First-principles data

Ag₃O₂(CO₃)₂ (P2₁/c) / r²SCAN / m_h* (∥ b): 1.5 mₑ / hole effective mass at 17° from [101]: 3.2 mₑ / hole effective mass at 24° from [101̄]: 17 mₑ
Nd₂HgO₄ (C2/m) / r²SCAN / hole effective mass m_h* at 3° from [100]: 2.9 mₑ / m_h* (∥ b): 4.9 mₑ / hole effective mass at 3° from the normal to the ab plane: 9.5 mₑ
Zn₃PBr₂F (Pm) / r2SCAN+rVV10 / m_h* (∥ b): 0.18 mₑ / hole effective mass at 2° from [101̄]: 2.2 mₑ / hole effective mass at 6° from [101]: 2.9 mₑ
LaPuCd₂As₂O₂ (P4mm) / r²SCAN / m_h* (ab plane): 0.65 mₑ / hole eff. mass (c direction): 35 mₑ